Calculated properties

Task: estimate the DFT-PBE result for PdNb2S5 (C2/m).
Answer: unit cell volume 623.0 Å³ and number of formula units Z 4

Q: What does DFT (r2SCAN) give for TiNbAlC (P-6m2)?
A: The unit cell volume is 113.2 Å³, the number of formula units Z is 2 and the volume per atom is 14.15 Å³.

Q: What does r2SCAN+U give for CaMnO3 (Imma)?
A: The cell volume is 206.2 Å³, the number of formula units Z is 4 and the volume per atom is 10.31 Å³.

Task: estimate the PBEsol, at 300 K with vibrations, on the crystal relaxed again in that result for tetragonal ZnF2.
Answer: unit cell volume 70.44 Å³, number of atoms in the cell 6 and volume per atom 11.74 Å³

Q: What does PET-OMAD-S (machine-learned potential) give for V2WN3 (P-62c)?
A: The unit cell volume is 107.5 Å³ and the number of atoms in the cell is 12.

Q: What does rev-vdW-DF2 give for RuO4 (C2/c)?
A: The unit cell volume is 306.1 Å³ and the number of atoms in the cell is 20.

Q: What does CHGNet 0.3.0 (machine-learned potential) give for alpha-Fe?
A: The volume of the conventional unit cell (2 atoms) is 23.08 Å³.

Q: What does r2SCAN+U+rVV10 give for RbTlFe2Cl8 (C2/m)?
A: The unit-cell volume (24 atoms) is 738.2 Å³.

Q: What does DFT (r2SCAN) give for SrPdAg4 (F-43m)?
A: The cell volume V (24 atoms) is 482.2 Å³ and the volume per atom is 20.09 Å³.

Q: What does DFT (r2SCAN) give for delta-TaN (Fm-3m)?
A: The cell volume is 85.41 Å³ and the number of formula units Z is 4.

Task: estimate the r2SCAN+U result for CuPtO2 (Pmna).
Answer: unit cell volume (8 atoms) 94.56 Å³

Task: estimate the DFT (r2SCAN) result for KCu2As4 (I4/mmm).
Answer: unit-cell volume (14 atoms) 312.2 Å³

Task: estimate the BEEF-vdW result for Ba2Ag5BiS6 (C2/m).
Answer: cell volume V 693.4 Å³ and number of formula units Z 2

Task: estimate the DFT (r2SCAN) result for Zr6CoGa2H10 (P-62c).
Answer: unit cell volume 397.5 Å³, number of atoms in the cell 38 and volume per atom 10.46 Å³

Q: What does AM05 give for Ca3BeF8 (Cmmm)?
A: The unit-cell volume is 292.8 Å³, the number of formula units Z is 2 and the volume per atom is 12.20 Å³.

Q: What does DFT-PBEsol give for Cd3Dy (Fm-3m) (remark: not the ground state)?
A: The cell volume (Z = 4) is 354.4 Å³.

Task: estimate the r2SCAN+D3(BJ) result for AuBF5 (P4/n).
Answer: volume of the conventional unit cell 179.2 Å³, number of formula units Z 2 and volume per atom 12.80 Å³

Q: What does PET-MAD-S 1.6+D3(BJ) (machine-learned potential) give for PbTiO3 (Amm2)?
A: The volume of the unit cell (Z = 2) is 123.8 Å³ and the volume per atom is 12.38 Å³.

Q: What does DFT (r2SCAN) give for FeN2 (Pnnm)?
A: The unit cell volume is 45.10 Å³ and the number of atoms in the cell is 6.

Task: estimate the r2SCANh result for ZnGaPS (R3m).
Answer: conventional cell volume (hexagonal axes) 239.4 Å³, number of atoms in the cell 12 and volume per atom 19.95 Å³

Q: What does DFT (r2SCAN) give for roquesite (CuInS2)?
A: The volume of the conventional unit cell (16 atoms) is 338.9 Å³ and the volume per atom is 21.18 Å³.

Q: What does DFT-PBE give for Cu2MnSnTe4 (I-42m)?
A: The unit cell volume (16 atoms) is 481.0 Å³.

Q: What does DFT (r2SCAN) give for RbCuSe (P63/mmc)?
A: The conventional cell volume (6 atoms) is 156.7 Å³.

Task: estimate the DFT (r2SCAN) result for AuPbBi (F-43m).
Answer: unit-cell volume 344.4 Å³ and number of formula units Z 4

Task: estimate the DFT (r2SCAN) result for Ga7AlAs2Sb6 (R3m).
Answer: unit cell volume (hexagonal axes) 1317 Å³, number of formula units Z 3 and volume per atom 27.43 Å³

Q: What does PET-MAD-S 1.6 (machine-learned potential) give for SnAgAuInBi (P3m1)?
A: The unit cell volume (10 atoms) is 281.8 Å³.

Task: estimate the PET-MAD-S 1.6 (machine-learned potential) result for CuBaGaF6 (P312).
Answer: unit cell volume (9 atoms) 142.9 Å³

Q: What does DFT-PBEsol give for FeGe2 (P42/mnm)?
A: The volume of the conventional unit cell is 97.19 Å³ and the number of formula units Z is 2.

Q: What does BEEF-vdW give for CrP4 (C2/c)?
A: The unit cell volume is 303.6 Å³ and the number of formula units Z is 4.

Task: estimate the DFT (r2SCAN) result for La2YGe6 (Pmm2).
Answer: unit cell volume (9 atoms) 208.9 Å³ and volume per atom 23.21 Å³

Task: estimate the DFT (r2SCAN) result for SrCa3Ga4Si4 (P-6m2).
Answer: cell volume V 264.7 Å³ and number of formula units Z 1

Task: estimate the DFT (r2SCAN) result for Mn2SbTe (P-6m2).
Answer: conventional cell volume (Z = 1) 93.60 Å³